Calculated properties

Within r²SCAN+U, CaLaMnNbO6 in Pc is found to have a La quadrupolar coupling constant CQ (absolute value) of 58.7 MHz, a highest La NQR frequency of 12.5 MHz, an electric field gradient Vzz at Mn of -0.58 ×10²¹ V/m², an asymmetry parameter of the electric field gradient at Mn of 0.88, a Mn quadrupolar coupling constant CQ (absolute value) of 4.61 MHz and a highest Mn NQR frequency of 1.24 MHz.